formula, space group, system, theory, remark, result, measured
NH₄InI₃, "Pmm2, orthorhombic", -, r²SCAN+rVV10, -, nearest neighbours (N–H) 1.02 Å; nearest neighbours (H–I) 2.73 Å; nearest neighbours (In–I) 2.98 Å, -
Al₃PSb₂, "Imm2, orthorhombic", under biaxial strain of +4.5% in the (001) plane, r2SCAN, -, lowest optical phonon at the zone centre (negative if imaginary) 77.26 cm⁻¹; mean lattice thermal conductivity at 300 K 28.16 W/(m K); mean lattice thermal conductivity at 300 K with a single isotope of each element 28.70 W/(m K), -
Al₄P₂AsSb, "Amm2, orthorhombic", "+1.5% biaxial strain in (001), no Poisson relaxation", M06-2X, -, computed band gap 3.42 eV, -
rock-salt NaCl, Fm-3m, -, diffusion Monte Carlo on cohesion (with LDA's fixed nodes), -, cohesive energy by diffusion Monte Carlo 3.33 eV per atom, cohesive energy = 3.25 eV per atom (rock-salt)
Nb₂B (niobium boride), "I4/mcm, tetragonal", "plane: (0 0 1), along: 1 0 0", r2SCAN, -, ideal shear strength of the (001) planes along a 27.2 GPa; shear strain at the peak stress 30 %, -
intermetallic FePd₂Pt₈, "C2/m, monoclinic", -, r2SCAN, -, magnetisation 0.45 T; spin polarisation at Fermi level 0.0 %, -
Cu(111) on RuO2(110) (rutile structure), -, -, r²SCAN+rVV10, -, work of separation 1.95 J/m²; work of adhesion (at most twice the metal's surface energy) 1.95 J/m²; contact angle 87 degrees; spacing 1.44 Å, -
ordered CdTe₀.₅Se₀.₅, "I-42d, tetragonal", -, r²SCAN+rVV10 and r²SCAN, -, electron Frohlich coupling 0.325; electron polaron binding 7.5 meV; electron polaron mass 0.094 m_e; hole Frohlich coupling 0.754; hole polaron binding 17 meV; mean longitudinal polar phonon 23 meV, -
RbCuC2, P4/mmm, "(110) surface, 6.3 Å film", optB88-vdW, doubtful: it includes the strain energy of another functional's geometry, surface energy 0.27 J/m2, -
amorphous Ge9Se83S8, -, -, r²SCAN+rVV10, a learned potential made the glass, density 4.00 g/cm³, -
Ba3TiO5, I4/mcm, holes, HSE06 + spin-orbit coupling, -, Seebeck coefficient at 600 K (doping 1e+18 per cm³) 796 μV/K; Seebeck coefficient at 600 K (doping 1e+19 per cm³) 597 μV/K; Seebeck coefficient at 600 K (doping 1e+20 per cm³) 399 μV/K; Seebeck coefficient at 600 K (doping 1e+21 per cm³) 201 μV/K, -
intermetallic Nb₂RhGa₃, "P6₃/mmc, hexagonal", -, r2SCAN, -, interband ε2 (0.5 eV) 51; interband ε2 (0.75 eV) 42; interband ε2 (1 eV) 41; interband ε2 (1.25 eV) 40; interband ε2 (1.5 eV) 29; interband ε2 (2 eV) 20, -